1. Co15Mn2Th2(21-31) slab in R-3m: r²SCAN γ_surf 2.16 J/m²
2. ordered Mg0.2Cd0.8Se0.4Te0.6(010) slab in Cm, 4.5 Å thick layer: HSE06 γ_surf 0.22 J/m²
3. CuBi3O5(21-3) slab in P21/m: r²SCAN+U+rVV10 (remark: perhaps lowered by a distortion) γ_surf 0.38 J/m²
4. Ti3HfN(100) slab in Pm: r²SCAN γ_surf 2.06 J/m²
5. Be2Cu6Si3(211) slab in Ibam: r²SCAN (remark: perhaps lowered by a distortion) γ_surf 0.86 J/m²
6. Ga4SrSe7(100) slab in Pmn21: r²SCAN γ_surf 0.45 J/m²
7. V26Pa(211) slab in Im-3m: r²SCAN γ_surf 2.65 J/m²
8. HgYCsSe3(130) slab in Cmcm: r²SCAN γ_surf 0.29 J/m²
9. VTi2O4(201) slab in C2/m: r²SCAN+U γ_surf 1.06 J/m²
10. juangodoyite Na2CuC2O6(001) slab, top layer NaO, then CO: r²SCAN γ_surf 0.43 J/m²
11. CoW(10-10) slab in P63/mmc, 8.3 Å thick layer: PBEsol γ_surf 3.45 J/m²
12. rhombohedral BiFeO3 in R3c, (0001) surface: r²SCAN+U γ_surf 1.06 J/m²